Computed values

[r2SCAN meta-GGA] TiWN2 in Pnma, No. 62: cell volume V = 155.0 Å³, number of formula units Z = 4, volume per atom = 9.690 Å³
[r2SCAN meta-GGA] CuMg6ZnO8 in P4/mmm: unit cell volume = 149.6 Å³, number of atoms in the cell = 16, volume per atom = 9.350 Å³
[DFT (PBEsol)] CoCu3Ni in Cm, No. 8: unit cell volume = 109.4 Å³, number of formula units Z = 2
[PBE+D3(BJ)] WMoP2F2 in P-6m2: unit-cell volume = 87.62 Å³, number of formula units Z = 1, volume per atom = 14.60 Å³
[DFT (PBEsol)] Ge5Si3C2 in R3m, No. 160: volume of the conventional unit cell (hexagonal axes) = 519.2 Å³, number of formula units Z = 3
[DFT-LDA] SnBiSbTe4 in R3m, No. 160: volume of the conventional unit cell (hexagonal axes) = 660.7 Å³, number of atoms in the cell = 21
[HSE06+D3] Mo2SSe3 in Pmn21: volume of the unit cell (12 atoms) = 234.3 Å³
[DFT-LDA] PtPd2In in P4/mmm: volume of the unit cell (4 atoms) = 61.19 Å³
[HSE06 hybrid DFT] Ti2W2GeSi in P4mm, No. 99: cell volume V = 94.33 Å³, number of atoms in the cell = 6
[r2SCAN meta-GGA] Pb4SnS5 in R-3m, No. 166: cell volume V (hexagonal axes, Z = 3) = 787.2 Å³
[PET-OMat-S (machine-learned potential)] Cd3P2 in Pn-3m, No. 224: conventional cell volume (Z = 2) = 247.2 Å³
[r2SCAN+rVV10] Rb3InAs2 in R-3m, No. 166: unit cell volume (hexagonal axes, Z = 3) = 750.2 Å³
[r2SCAN meta-GGA] Ba2RhPd in R-3m, No. 166: cell volume V (hexagonal axes) = 1372 Å³, number of atoms in the cell = 36
[r2SCAN+rVV10] LaDyO3 in Pnma: unit cell volume = 302.6 Å³, number of atoms in the cell = 20
[DFT (PBEsol)] HfNb3O8 in C2/m: unit cell volume (Z = 2) = 284.7 Å³
[DFT (PBEsol)] Mn3Pt in Pm-3n (remark: not the ground state): volume of the conventional unit cell (8 atoms) = 94.05 Å³
[DFT (PBEsol)] HfNbC2 in I4_1/amd, No. 141: unit cell volume (Z = 4) = 185.1 Å³
[SevenNet-l3i5 (machine-learned potential)] ZrNbO4F in P222_1, No. 17: unit cell volume = 195.4 Å³, number of formula units Z = 2
[EAM (force field)] Ti5Co6Ni in Immm (remark: doubtful: it relaxed to a cell whose proportions differ from the given one's by over 8%): unit cell volume (Z = 2) = 328.0 Å³, volume per atom = 13.67 Å³
[SevenNet-l3i5 (machine-learned potential)] MnCo2Pt in P4/mmm, No. 123: volume of the conventional unit cell (4 atoms) = 50.50 Å³, volume per atom = 12.63 Å³
[PBE+U] schafarzikite-type NiSb2O4: unit-cell volume (28 atoms) = 437.6 Å³
[HSE06 hybrid DFT] SmCu2Ge2 in I4/mmm, No. 139 (remark: not the ground state): volume of the unit cell (Z = 2) = 182.1 Å³
[DFT (PBEsol)] BaZrTe3 in Pnma: unit-cell volume (Z = 4) = 640.2 Å³
[r2SCAN meta-GGA] LiMn4AsSe3 in Cm: unit cell volume (18 atoms) = 430.9 Å³